Computed values

At the PBEsol+DMFT level, ZnNi₅ (Cmmm) shows a Sommerfeld coefficient γ of 64.62 mJ/(mol K²).
According to r²SCAN+rVV10, Y₈Ge₃SbTe₄ (R-3m) has a formation energy relative to the convex hull of 0.0 meV per atom, an E_coh per atom of 5.20 eV per atom, a DOS at the Fermi level of 0.16 per eV per atom, a band-structure Sommerfeld coefficient γ_band of 6.1 mJ/(mol K²), a theoretical density of 5.80 g/cm³ and a ΔEf with SOC of -1.466 eV per atom.